r²SCAN+U predicts that CdNiRhF6 (P-31c, #163) has a m_h (∥ ab) of 7.5 m0 and a hole mass parallel to the c-axis of 8.7 m0.
r²SCAN+rVV10 predicts that LiTcO2F4 (P-421m, #113) has a m_h (∥ ab) of 40 m0 and a hole mass parallel to the c-axis of 41 m0.
r²SCAN+rVV10 gives C4H18CaCl2O8 (C2/c, #15) a hole effective mass m_h* at 7° from [100] of 8.9 m0, an effective mass of holes at 7° to the ab-plane normal of 34 m0 and a hole effective mass along b of 36 m0.
DFT-r2SCAN predicts that KPd2(PO4)3 (R-3, #148) has a m_h (∥ ab) of 5.5 m0 and a hole mass parallel to the c-axis of 7.4 m0.